First-principles data

tapiolite FeTa2O6 by r²SCAN+U => S_vib at 50 K 14.4 J/(mol K), S_vib at 100 K 46.8 J/(mol K), S_vib at 200 K 117.9 J/(mol K), S_vib at 298 K 180.0 J/(mol K), S_vib at 600 K 314.1 J/(mol K), S_vib at 1000 K 423.0 J/(mol K)
orthorhombic Gd2InSbO7 (Imma, #74) by a learned potential, harmonic, on a structure that the potential relaxed and DFT didn't => edge ratio ν_high/ν_low of the lowest-lying vibrational band gap predicted by an ML potential (1 for a gapless spectrum) 1.02, zero-point energy from a machine-learned potential 63.9 meV per atom, MLIP vibrational entropy S_vib at 298 K 229 J/(mol K)